{"formula": "Rh2Ta", "sg": "Immm", "xc": "DFT (PBEsol)", "unit cell volume [Å³]": 88.75, "number of atoms in the cell": 6}
{"formula": "TiOF", "sg": "Pca21", "xc": "r²SCAN+U", "unit cell volume (Z = 4) [Å³]": 125.8}
{"formula": "O6PbSr2Zr", "sg": "Amm2", "xc": "MACE-MPA-0 (machine-learned potential)", "cell volume V (20 atoms) [Å³]": 309.0, "volume per atom [Å³]": 15.45}
{"formula": "HfMnPt2", "sg": "P4/mmm", "xc": "DFT (r2SCAN)", "volume of the conventional unit cell [Å³]": 64.44, "number of formula units Z": 1}